* Cu6ZnGe (P-6m2): PET-OMAD-S (machine-learned potential) unit cell volume 95.82 Å³, number of atoms in the cell 8
* Ac1 I1 O2 Sr1 (I4mm, tetragonal): DFT (r2SCAN) unit cell volume 258.2 Å³, number of atoms in the cell 10
* Na2 S4 Sn1 Th1 (P2/m, monoclinic): DFT (r2SCAN) unit cell volume (Z = 1) 197.0 Å³
* Ni2 Ta1 (Cmmm, orthorhombic): DFT (PBEsol) unit cell volume (12 atoms) 152.4 Å³
* Mo2 Zr3 (R-3m, rhombohedral): SevenNet-0 (machine-learned potential) unit cell volume (hexagonal axes) 294.8 Å³, number of atoms in the cell 15
* Al11 Ti3 W2 (P4mm, tetragonal): DFT (PBEsol) unit cell volume (16 atoms) 243.1 Å³, volume per atom 15.19 Å³
* Al2 Ga2 N1 P3 (Cm, monoclinic): DFT (r2SCAN) unit cell volume (Z = 2) 289.8 Å³
* ordered W0.5Mo0.5 (Cmmm, orthorhombic): DFT (PBEsol) unit cell volume (4 atoms) 61.94 Å³, volume per atom 15.48 Å³
* Hf1 Pb1 S3 (Pnma, orthorhombic): DFT (r2SCAN) unit cell volume (Z = 4) 461.4 Å³
* Bi4AsSe4Br (C2/m): PBEsol+D3(BJ) unit cell volume 552.6 Å³, number of atoms in the cell 20
* PtCuGaIn (F-43m): hybrid DFT (HSE06) unit cell volume 255.2 Å³, number of atoms in the cell 16
* Au2 Ga1 Ni1 (P4/mmm, tetragonal): PET-OMat-S (machine-learned potential) unit cell volume 61.74 Å³, number of atoms in the cell 4
* Ge3 Ni5 Pd1 (Amm2, orthorhombic): DFT (PBEsol) unit cell volume (Z = 2) 219.4 Å³
* EuYbMg4Bi4 (C2/m): DFT (PBEsol) unit cell volume (Z = 2) 589.0 Å³
* Ag1 Cs1 H2 I4 (I422, tetragonal): DFT (PBEsol) unit cell volume (Z = 2) 513.2 Å³
* Ag1 In1 Ni2 (P-6m2, hexagonal): DFT (PBEsol) unit cell volume (12 atoms) 189.8 Å³